{"formula": "Y3NbPd12", "sg": "P4/mmm", "xc": "DFT (r2SCAN)", "E_hull [meV/atom]": 0.0, "cohesive energy [eV per atom]": 5.03, "total DOS at the Fermi energy [per eV per atom]": 0.18, "bare electronic specific heat coefficient γ [mJ/(mol K²)]": 6.7, "D_calc [g/cc]": 10.2}
{"formula": "Ag2MnAlSe4", "sg": "I-4", "xc": "r2SCAN+rVV10", "E_hull [meV/atom]": 58, "cohesive energy [eV per atom]": 3.61, "total DOS at the Fermi energy [per eV per atom]": 0.41, "bare electronic specific heat coefficient γ [mJ/(mol K²)]": 7.76, "D_calc [g/cc]": 5.19}
{"formula": "NiPdBi2", "sg": "P-3m1", "xc": "DFT (r2SCAN)", "E_hull [meV/atom]": 30, "cohesive energy [eV per atom]": 3.46, "total DOS at the Fermi energy [per eV per atom]": 0.57, "bare electronic specific heat coefficient γ [mJ/(mol K²)]": 5.36, "D_calc [g/cc]": 11.56, "E_form (SOC) [eV per atom]": -0.070}
{"formula": "platinum indium arsenide (Pt8In2As)", "sg": "P4/mmm", "xc": "r2SCAN, harmonic, at constant volume", "C_V(298 K) from r2SCAN harmonic phonons [J/(mol K)]": 266}